Simulation summary

tetragonal AuAg₂In (#139) | PET-OMAD-S (machine-learned potential) | lowest optical phonon at the zone centre (negative if imaginary) 77.34 cm⁻¹
Sr2Pd6Ge3 (P-62m) | DFT-r2SCAN | resistivity times mean free path along worst axis 27.6 ×10⁻¹⁶ Ω m²
orthorhombic Tl₂CaO₄ (#63) | DFT-r2SCAN | elastic constant (C11) 212 GPa | elastic constant (C12) 75.3 GPa | elastic constant (C13) 83.0 GPa | elastic constant (C22) 209 GPa | elastic constant (C23) 111 GPa | elastic constant (C33) 198 GPa
Sr3YbRhO6 (R-3c) | DFT-r2SCAN | calculated least direct gap 0.61 eV
monoclinic Cu₂ZnTeO₆ (#15) | DFT-r2SCAN | energy above hull 42 meV/atom | cohesive energy 3.89 eV/atom | density 5.52 g/cm³ | formation energy with spin-orbit coupling -1.027 eV/atom
tetragonal Cu₂MgO₄ (#88), Al incorporated on the Mg sublattice, assuming phase equilibrium with the bulk decomposition products | r2SCAN with HSE06 band edges | formation energy with Fermi level at valence band top (charge +1) -0.20 eV | formation energy with Fermi level at valence band top (charge 0) 1.79 eV
tetragonal Ti₂CrNi (#123) | DFT-r2SCAN | field gradient Vzz (Ti) 1.15 ×10²¹ V/m² | field gradient's asymmetry (Ti) 0.00 | quadrupole coupling size (Ti) 6.89 MHz | highest NQR line (Ti) 1.48 MHz | field gradient Vzz (Cr) 3.25 ×10²¹ V/m² | field gradient's asymmetry (Cr) 0.00
cubic In₂Ge₂O₇ (#227) | MACE-MPA-0 (machine-learned potential) | lowest optical phonon at the zone centre (negative if imaginary) 29.91 cm⁻¹